## Mn4PSbAs2 (space group Cm)
r2SCAN results
remark: doubtful: this method may have relaxed the cell to another structure than the given one
unit cell volume: 569.3 Å³
number of atoms in the cell: 32